DFT results

At the r2SCAN meta-GGA level, MnAgCuAl [F-43m] (+1% biaxial strain in the (001) plane) shows a density of states within about 0.2 eV of the Fermi level of 0.335 states/eV per atom, a mean Fermi velocity of 8.293 10⁵ m/s, a spin polarisation near the Fermi level of -21.47 %, a largest spin moment on one atom of 3.885 μB, an energy relative to the unstrained cell of 0.401 meV/atom and a mean in-plane stress, positive in tension of 0.390 GPa.
According to WC, a Na-on-Ca substitution (NaCa) in CaAl₂O₄ [P2₁/m] (1 in 4) (remark: doubtful: it includes the strain energy of another functional's geometry) has a substitution energy of 4.89 eV.